According to r2SCAN + spin-orbit coupling, conduction-band electrons in SmO2H2Cl (#62) has a (S²σ/τ)_max at room temperature of 4.1 ×10¹⁰ W/(m K² s), a (S²σ/τ)_max at T = 600 K of 10 ×10¹⁰ W/(m K² s) and a (S²σ/τ)_max at T = 900 K of 17 ×10¹⁰ W/(m K² s).